First-principles data

Formula, Symmetry, System, Method, Remark, Result
ZnSc4Se3, Cmmm, -, r2SCAN, -, spectral width of the hyperbolic regime 0.00 eV; mean imaginary part of the interband dielectric function from 800 to 2500 nm 24
Be2SnGeP4, I-4, "vacancy on the beryllium sublattice, 2c position, (x, y, z) = (0, 0.5, 0.25), growth chemical potentials minimizing the defect's E_form", r2SCAN with HSE06 band edges, further charges may be stable, defect formation enthalpy with the Fermi energy at midgap 2.30 eV
Mg3Ir, P63/mmc, -, r2SCAN, -, N(EF) 0.35 per eV per atom
Ti2Pt2SnSi, Pm, "B on Si's site, site 1a at 0.25 0 0.24, in the growth that favours it most", r2SCAN with HSE06 band edges, -, defect formation enthalpy with the Fermi energy at midgap 2.63 eV